crystal; symmetry; case; measured; method; remark; result
hexagonal In2Ni3; #194; -; -; r²SCAN; -; "D_calc 8.93 g cm⁻³; energy relative to the most stable decomposition products 27 meV per atom; cohesive energy 3.90 eV atom⁻¹; Fermi-level density of states 0.44 per eV per atom"
Ta2W2Mo3; C2/m; -; -; r²SCAN; -; shortest nearest-neighbor distance 2.744 angstrom
rhombohedral ordered Sc0.5In0.5N; #166; under biaxial strain of +2.4% in the (10-10) plane; -; PBEsol on HSE06 bands + spin-orbit coupling; doubtful; "μ_n (directional avg., T = 300 K) 121.8 cm2/V·s; mean mobility of electrons parallel to the strained plane at room temperature 126.5 cm2/V·s; electron drift mobility at room temperature, perpendicular to the strain plane 112.5 cm2/V·s; directionally averaged hole mobility at room temperature 155.5 cm2/V·s; hole mobility at room temperature averaged over directions in the strained plane 87.52 cm2/V·s; hole drift mobility perpendicular to the plane of strain (T = 300 K) 291.5 cm2/V·s"
Y3Cu4Sn4; Immm; -; -; r²SCAN; -; average volume per atom 20.6 Å³/atom
tetragonal ordered CdS0.5Te0.5; #115; -; -; GGA-PBEsol; without LO-TO splitting; highest phonon wavenumber at q = 0 (without LO–TO splitting) 235 cm-1
tetragonal NaAlI4 (sodium tetraiodoaluminate); #82; -; -; r2SCAN+rVV10; -; net spin moment 0.00 μ_B/atom
rhombohedral CuMn5Se6; #148; -; -; GGA-PBE; not the ground state; calculated VBM–CBM gap 0.00 eV
tetragonal ordered AlP0.5Sb0.5; #115; under uniaxial strain of +0.75% in the [001] direction; -; WC; -; harmonic mean of the directional hole effective masses 0.234 m_0
ScF3; Pm-3m; -; -; GGA-PBEsol; -; calculated minimum direct band gap 6.79 eV
orthorhombic Co3Ni2Mg5O9; #25; -; -; r²SCAN; -; "D_calc 5.24 g cm⁻³; energy relative to the most stable decomposition products 88 meV per atom; cohesive energy 5.02 eV atom⁻¹; Fermi-level density of states 0.08 per eV per atom"
hexagonal NbP (niobium phosphide); #187; -; NbP (tetragonal, I41md): density 6.5 g/cm³ (298 K); r²SCAN; -; "D_calc 6.42 g cm⁻³; energy relative to the most stable decomposition products 11 meV per atom; cohesive energy 6.01 eV atom⁻¹; Fermi-level density of states 0.19 per eV per atom"
orthorhombic K2Te3 (potassium tritelluride); #36; -; -; r2SCAN+rVV10; the crystal is unstable; energy liberated on incorporation of O2 3.94 eV per molecule
hexagonal InSc3; #194; -; -; GGA-PBE; -; "modulus of rigidity 39 GPa; tensile modulus 97 GPa"
dolomite-type SrSnB2O6; -; -; -; r2SCAN+U; -; "D_calc 4.51 g cm⁻³; energy relative to the most stable decomposition products -22 meV per atom"
monoclinic CaBaAs2O7; #14; -; -; r2SCAN+rVV10; -; calculated VBM–CBM gap 4.55 eV
orthorhombic ScCdCsTe3; #63; -; -; HSE06; -; calculated minimum direct band gap 1.81 eV
ThAu2Ge2; I4/mmm; -; -; r²SCAN; -; E_form -0.47 eV atom⁻¹
Zr6CO2; P-31m; -; -; GGA-PBEsol; -; "coherence length ξ of the defect-free superconductor 10 nm; electron–phonon coupling constant times mean square phonon energy 777 meV²; spread of SC gap Δ(k) over the FS 17 %; λ_L (clean limit) 99 nm; logarithmic average phonon frequency ω_log 20.4 meV"
monoclinic UB2O6 (uranyl metaborate); #8; -; UB2O6 (C2/c): density 5.1 g/cm³ (calculated from X-ray cell, X-ray diffraction); r2SCAN+rVV10; -; "D_calc 5.09 g cm⁻³; energy relative to the most stable decomposition products 6 meV per atom; cohesive energy 6.85 eV atom⁻¹"
tetragonal Pd2CaAs2; #139; same cell size and shape as CaFe2As2; -; LDA; -; DOS within ~0.2 eV of E_F 0.403 states/eV per atom
LiSiBO4; I-4; -; -; GGA-PBE; -; B_0 87 GPa
AlB2-type uranium diboride; -; -; -; r²SCAN; the magnetic order is undecided; "largest atomic magnetic moment 1.02 Bohr magnetons; saturation magnetisation μ_0M_s 0.42 T; Fermi-level spin polarization magnitude 20 %; magnetic energy difference ΔE = E_other − E_FM (lowest-energy other order) 2 meV per magnetic atom"
cubic Rh3Th; #221; (110)-oriented surface; -; r2SCAN+rVV10; -; electron work function 3.87 eV
boron-doped silicon grown at 1100 °C with a dopant concentration of 10^18.5 cm⁻³; -; -; -; r2SCAN; -; "log₁₀ of the hole density in cm⁻³ 18.50; log10 of the solubility limit in cm⁻³ 20.00; μ − μ_sat -0.495 eV"